monoclinic O₇V₂Y₂ [C2/m] was studied in r2SCAN, where its closest atom–atom distance equals 1.770 Å.
Within r2SCAN, monoclinic Ga₃Hf₃Zn [C2/m] is found to have a closest atom–atom distance of 2.415 Å.